DFT results

Formula; Space group; Method; Remark; Result
SnGeBi2Te5; P1; PET-OMAD-S (machine-learned potential); -; "cell volume V 580.2 Å³; number of atoms in the cell 18"
TiRhCu; I4mm, no. 107; r²SCAN; -; "volume of the unit cell 82.51 Å³; number of atoms in the cell 6"
sodium ozonide; Imm2, no. 44; HSE06; -; volume of the conventional unit cell (8 atoms) 108.6 Å³
CoFe₃Mo₄O₁₆; Cm, no. 8; r2SCAN+U; -; unit cell volume (48 atoms) 658.1 Å³
Si₄GeSn₃; Cm, no. 8; SevenNet-0 (machine-learned potential); doubtful: it relaxed to a cell whose proportions differ from the given one's by over 8%; "volume of the unit cell 408.6 Å³; number of formula units Z 2"
NiMo3Te3; P21/m; r2SCAN+rVV10; -; "cell volume (14 atoms) 338.7 Å³; volume per atom 24.19 Å³"
FeB-type TiSi; Pnma; PBE; -; unit cell volume (8 atoms) 119.4 Å³
cubic boron monoarsenide; -; r²SCAN; -; cell volume V (8 atoms) 109.7 Å³
InGa₄AsP₄; R3m, no. 160; r²SCAN; -; "cell volume V (hexagonal axes) 654.4 Å³; number of atoms in the cell 30"
MgScPtCu; F4̄3m, no. 216; PBEsol; -; "cell volume V 257.1 Å³; number of atoms in the cell 16; volume per atom 16.07 Å³"
NbRuRhPt; Pmmm; PBEsol; -; "volume of the conventional unit cell 58.09 Å³; number of formula units Z 1"
ScSbO₄; I4̄, no. 82; revPBE+D3(BJ)-ATM; -; volume of the conventional unit cell (Z = 2) 287.5 Å³